Computed values

CaAcSnN3 [#59]
functional: r²SCAN + SOC
bandgap (r2SCAN, SOC included): 0.95 eV

TiTaC [#109]
functional: r2SCAN
formation energy per atom: -0.6 eV per atom